Simulation summary

| compound | space group | method | result |
|---|---|---|---|
| Rb3Pr2AcTe6 | C2/m | r2SCAN+rVV10 | hole mass (along a) 0.49 m_e; hole mass (along b) 0.49 m_e; hole mass (normal to the ab plane) 2.3 m_e |
| NaPb2PuO6 | R3 | DFT (r2SCAN) | hole mass (in the ab plane) 1.1 m_e; hole mass (along c) 1.4 m_e |